Calculated properties

compound & method & calculated least direct gap [eV] \\
\hline
double perovskite ScCa$_{2}$SbO$_{6}$ & hybrid DFT (HSE06) & 5.98 \\